Simulation summary

When PdGeF6 (space group R-3, no. 148) is calculated with r2SCAN and HSE06, the highest polar longitudinal frequency is 681 cm-1.
When VBaKS4 (space group P21/m, no. 11) is calculated with r2SCAN+rVV10, the energy above hull is 0.0 meV/atom, the cohesive energy is 4.53 eV/atom and the density is 3.09 g/cm³.
We ran r2SCAN+U+rVV10 on PdFeCl5 (space group C2/c, no. 15) and found that its mean Bader basin volume (Fe) is 11.7 Å³, its mean Bader basin volume (Pd) is 19.2 Å³ and its mean Bader basin volume (Cl) is 30.2 Å³.
We ran WC on CdCu2O3 (space group Pmmn) and found that its calculated band gap is 0.00 eV.
We ran DFT (r2SCAN) on Zn6AgNi (space group P4/mmm, no. 123) and found that its plasma frequency is 7.41 eV, its rms Fermi velocity is 11.1 ×10⁵ m/s, its resistivity times mean free path is 10.2 ×10⁻¹⁶ Ω m², its lowest plasma frequency is 6.36 eV, its highest plasma frequency is 7.89 eV and its resistivity times mean free path along best axis is 9.24 ×10⁻¹⁶ Ω m².
When a neutral missing rhenium atom (v(Re)) in scheelite-type ReRbO4 (at the Re-rich extreme) is calculated with DFT (r2SCAN), the unrelaxed formation energy is 18.32 eV.
When the (100) surface of FeIr2 (space group C2/m) (4.7 Å film) is calculated with hybrid DFT (HSE06) (remark: not the ground state; doubtful: it includes the strain energy of another functional's geometry), the surface energy is 2.88 J/m2.
When diffusion of the C(O)-v(O) complex in α-quartz GeO2 (neutral charge state, unpaired electrons: 2) is calculated with DFT (r2SCAN), the migration barrier (in all three dimensions) is 2.63 eV and the top of the highest hop in which the guest moves is 2.40 eV.
We ran CAM-B3LYP on C2H4N2Te2 (space group P21/c, no. 14) (with the lattice vectors of C2H4N2Se2) and found that its calculated band gap is 4.01 eV.
When La2Ir4GeAs3 (space group P-4m2) is calculated with DFT (r2SCAN), the colour CIELAB (L*) is 71, the colour CIELAB (a*) is 3, the colour CIELAB (b*) is 0.00 and the colour CIELAB (C*) is 3.
When ScLaBa3S6 (space group R-3c, no. 167) (absolute temperature 300 K) is calculated with r2SCAN+rVV10, the lattice thermal conductivity within one 100 nm grain (a) is 1.2 W/(m K), the lattice thermal conductivity within one 100 nm grain (b) is 1.2 W/(m K) and the lattice thermal conductivity within one 100 nm grain (c) is 1.8 W/(m K).
When In2Cu4MnMg (space group P4/mmm, no. 123) is calculated with DFT (r2SCAN), the interband ε2 (0.5 eV) is 53, the interband ε2 (0.75 eV) is 27, the interband ε2 (1 eV) is 20, the interband ε2 (1.25 eV) is 17, the interband ε2 (1.5 eV) is 16 and the interband ε2 (2 eV) is 18.
We ran r2SCAN+rVV10 on PdHg2Tl2Cl8 (space group C2/m, no. 12) and found that its field gradient Vzz (Tl) is -4.06 ×10²¹ V/m².
We ran DFT (r2SCAN) on a (101) slab of CuSrTeF (space group P4/nmm, no. 129) (outermost layer Sr, subsurface CuF, from the bulk band edges) and found that its surface ionization energy is 2.66 eV.
We ran HSE06+SOC on the junction between Ga0.1875Al0.8125As and ZnSe on a (110) GaAs substrate (remark: this method failed a lab check: barrier for electrons) and found that its electron barrier from the first layer into the second is -0.258 eV.
When Rh2Co3 (space group C2/m, no. 12) is calculated with DFT (r2SCAN), the states at the Fermi level per eV per atom of its element (Co 3d) is 0.83 and the states at the Fermi level per eV per atom of its element (Rh 4d) is 0.67.
When γ-GeTe (space group Pnma) (at 1 GPa) is calculated with rev-vdW-DF2, the median energy of the optical transitions is 1.184 eV.
We ran r2SCAN and HSE06 on Cr5AlSe8 (space group F-43m, no. 216) and found that its largest shear thickness coupling k2 is 0.1 %, its largest clamped film e31f is 0.08 C/m² and its largest harvesting figure is 0.05 GPa.
When Ca2BaSbAs (space group P4mm, no. 99) is calculated with r2SCAN and r2SCAN+rVV10, the static dielectric constant is 12.6.
When RhVNb2 (space group P4/mmm, no. 123) (+4.5% biaxial strain in (001), no Poisson relaxation) is calculated with WC, the density of states within about 0.2 eV of the Fermi level is 0.995 states/eV per atom, the mean Fermi velocity is 2.856 10⁵ m/s, the energy relative to the unstrained cell is 82.78 meV/atom and the mean in-plane stress, positive in tension is 17.39 GPa.
When CrTl2KCl6 (space group P21/c, no. 14) is calculated with r2SCAN+U+rVV10, the mean Bader basin volume (K) is 19.9 Å³, the mean Bader basin volume (Tl) is 31.4 Å³, the mean Bader basin volume (Cr) is 9.1 Å³ and the mean Bader basin volume (Cl) is 30.3 Å³.
We ran DFT (r2SCAN) on TiAgNaRb2Se4 (space group C222, no. 21) and found that its lowest optical phonon at the zone centre (negative if imaginary) is 13.39 cm⁻¹, its mean electronic relative permittivity is 4.150 and its long-wavelength refractive index (mean over directions) is 2.037.
We ran r2SCAN+rVV10 on amorphous Hf65Ta25Zr10 oxide (remark: a learned potential made the glass) and found that its density is 8.80 g/cm³.
When MnPbTl2Br6 (space group R-3, no. 148) is calculated with r2SCAN+U+rVV10, the distance to the next valence band of its spin is 0.14 eV.
When C13H13N3O3 (space group P-1) is calculated with r2SCAN+rVV10, the electron density of states mass is 12 m_e, the effective density of conduction states at 300 K is 1.1e+21 per cm³, the distance to the next conduction band is 0.00 eV, the hole mass is 1.5 m_e, the hole density of states mass is 3.1 m_e and the effective density of valence states at 300 K is 1.4e+20 per cm³.
We ran DFT (r2SCAN) on K2SrP2O6 (space group C2/m) (at 300 K) and found that its frequency below which heat is carried in 100 nm grains (90%) is 525 cm-1.
We ran DFT (r2SCAN) on Cu3IrY4 (space group Pmm2, no. 25) and found that its states at the Fermi level per eV per atom of its element (Y 4d) is 0.87, its states at the Fermi level per eV per atom of its element (Ir 5d) is 0.22 and its states at the Fermi level per eV per atom of its element (Cu 3d) is 0.072.
When a film of largely disordered CaMo on amorphous HfSiO4, with 7 O/nm² at the interface is calculated with DFT (r2SCAN) (remark: a learned potential made the glass; this method failed its lab check), the effective work function is 3.637 eV.
We ran r2SCAN+rVV10 on C16H28CoN2O8 (space group P-1, no. 2) and found that its hole mass (at 10° from c) is 9.7 m_e and its hole mass (at 9° from the normal to the bc plane) is 20 m_e.
We ran r2SCAN+U and HSE06 on MnCrTiP3O12 (space group R3c, no. 161) and found that its largest longitudinal e is 0.16 C/m², its largest longitudinal d is 0.9 pC/N, its largest shear d is 1.7 pC/N, its size of hydrostatic d is 0.7 pC/N, its largest longitudinal g is 10.3 mV m/N and its largest thickness coupling k2 is 0.1 %.
When CdZnSeS (space group P3m1) is calculated with DFT (r2SCAN), the electron Frohlich coupling is 0.475, the electron polaron binding is 16 meV, the electron polaron mass is 0.15 m_e, the hole Frohlich coupling is 1.11, the hole polaron binding is 37 meV and the hole polaron mass is 1.2 m_e.
We ran hybrid DFT (HSE06) on a (001) slab of TaY3O7 (space group Cmcm, no. 63) (outermost layer 2 O, subsurface YTa, from the bulk band edges) and found that its surface electron affinity is 1.57 eV.